DFT results

RPA on RPBE's orbitals, for r²SCAN's lowest face predicts that B2 nickel beryllide has a surface energy by the RPA of 2.54 J/m².